FeO₆Pb₂Zn [R3]; r²SCAN; cell volume (hexagonal axes): 376.3 Å³; number of formula units Z: 3
La₂MgNi₂ [P4/mbm]; GGA-PBE; cell volume: 226.5 Å³; number of atoms in the cell: 10
BaCoMnP₂ [I4̄m2]; r²SCAN; cell volume (Z = 2): 179.4 Å³
Cd₃MgS₄ [R3m]; PET-OMat-S (machine-learned potential); cell volume (hexagonal axes): 609.1 Å³; number of formula units Z: 3
Ga7P4As3 [R3m]; DFT-LDA; cell volume (hexagonal axes, Z = 3): 878.8 Å³; volume per atom: 20.92 Å³
Bi2Ge3O9 [P63/m]; r²SCAN+D4; cell volume: 413.8 Å³; number of formula units Z: 2; volume per atom: 14.78 Å³
GeSi₅Ta₃ [C2]; PET-MAD-S 1.6 (machine-learned potential); cell volume: 261.3 Å³; number of atoms in the cell: 18
WTaIr2Co4 [Amm2]; PET-OMat-S (machine-learned potential); cell volume (Z = 2): 207.8 Å³
Br₆In₂W [Fm3̄m]; MACE-MPA-0 (machine-learned potential); cell volume: 1159 Å³; number of atoms in the cell: 36
InN₄O₄Ti₆ [P2₁/m]; r²SCAN; cell volume: 370.5 Å³; number of atoms in the cell: 30
NbPt₂Ta [C2/m]; HSE; cell volume: 257.0 Å³; number of atoms in the cell: 16; volume per atom: 16.06 Å³
AlGa₅N₆ [P3m1]; PET-MAD-S 1.6 (machine-learned potential); cell volume (Z = 1): 134.6 Å³
AlSe [Pnnm]; SevenNet-l3i5 (machine-learned potential); cell volume: 215.1 Å³; number of atoms in the cell: 8
Ca₂PoTe [P4/mmm]; PET-MAD-S 1.6 (machine-learned potential); cell volume: 134.3 Å³; number of formula units Z: 1
Al₂MoW₅ [P4̄m2]; OFR2; cell volume: 121.6 Å³; number of formula units Z: 1
Au₃SbSn₂ [P6₃/mmc]; r²SCAN+rVV10; cell volume (Z = 2): 275.2 Å³
Pd₃Pt₃V₂ [Pmmm]; r²SCAN; cell volume (8 atoms): 116.5 Å³
HgPd₂Sr [Fm3̄m]; r²SCAN; cell volume (16 atoms): 330.9 Å³
CoMn₂O₆ [Cmce]; r²SCAN+U+rVV10; cell volume: 375.5 Å³; number of formula units Z: 4
Cu₈Pt [I4/mmm]; r²SCAN; cell volume (18 atoms): 214.6 Å³
AuIrF8 [C2]; GGA-PBE; cell volume (20 atoms): 362.4 Å³
CsNaCdSe2 [I-4m2]; r²SCAN+rVV10; cell volume: 300.1 Å³; number of formula units Z: 2; volume per atom: 30.01 Å³
GeSi [P6̄m2]; LAK; cell volume: 88.61 Å³; number of atoms in the cell: 4
AuMo₃ [Fm3̄m]; GGA-PBE; cell volume: 262.7 Å³; number of formula units Z: 4
chalcopyrite CdP₂Sn; HSEsol; cell volume: 396.5 Å³; number of formula units Z: 4
O3-NaO₂Sc; PET-MAD-S 1.6+D3(BJ) (machine-learned potential); cell volume (hexagonal axes): 136.6 Å³; number of formula units Z: 3
MoNTi [P4/nmm]; HSE; cell volume (6 atoms): 69.57 Å³
GePtZr [F4̄3m]; PET-OMat-S (machine-learned potential); cell volume: 238.8 Å³; number of formula units Z: 4
Cu₂Sn₂Th [P4/nmm]; r²SCAN; cell volume (Z = 2): 207.8 Å³
CuMn₂MoO₆ [R3]; GGA-PBEsol; cell volume (hexagonal axes): 304.0 Å³; number of atoms in the cell: 30
CoIrRu [P3m1]; DFT-LDA; cell volume: 37.43 Å³; number of atoms in the cell: 3
CuLaSeTe [R3̄m]; MACE-MPA-0 (machine-learned potential); cell volume (hexagonal axes, Z = 6): 657.9 Å³